K2PtCl6-type Rb2MoCl6 / DFT (PBE) / cell volume V (36 atoms): 1065 Å³ / volume per atom: 29.57 Å³
BaNaP6 [Cm] / r2SCAN meta-GGA / cell volume: 373.2 Å³ / number of atoms in the cell: 16